First-principles data

WC predicts that WSi$_2$ in Fm-3m has a volume of the conventional unit cell of 201.4 Å³, a number of formula units Z of 4 and a volume per atom of 16.78 Å³.

PBE predicts that GdFe2Sb2 in I4/mmm has a unit cell volume (Z = 2) of 211.3 Å³.

HSE06 gives Bi2N in I41/amd a unit cell volume of 253.3 Å³, a number of atoms in the cell of 12 and a volume per atom of 21.11 Å³.

r2SCAN+rVV10 gives LaGa$_4$ in I4/mmm a volume of the unit cell of 201.4 Å³ and a number of formula units Z of 2.

r2SCAN gives Ga$_3$AlAsP$_3$ in Pmm2 a cell volume of 167.3 Å³ and a number of formula units Z of 1.

HSEsol predicts that Al$_3$BC in P6$_3$cm has a unit cell volume (Z = 6) of 357.0 Å³.

r2SCAN predicts that ScAlO$_3$ perovskite has a unit-cell volume of 185.4 Å³ and a number of atoms in the cell of 20.

PBEsol predicts that MgTi$_2$RuH$_4$ in P4/mmm has a volume of the unit cell (8 atoms) of 73.12 Å³.